Computed values

Crystal & Symmetry & Theory & Result \\
\hline
Tl2UO4 (thallium(I) uranate) & No. 139 & r2SCAN meta-GGA & formation energy from the elements -2.26 eV per atom \\
Sr3ZnON2 & P4/mmm & r2SCAN meta-GGA & mean on-site force constant Φ_ii of Sr 109 N/m; mean on-site force constant Φ_ii of Zn 229 N/m; mean on-site force constant Φ_ii of O 83 N/m; mean on-site force constant Φ_ii of N 157 N/m \\